Calculated properties

wurtzite cadmium(II) selenide, carriers: holes by PBEsol, with the gap widened to HSE06's → high-frequency dielectric constant with the band gap corrected to the HSE06 value 6.4, static permittivity εs (HSE06-corrected band gap) 10.1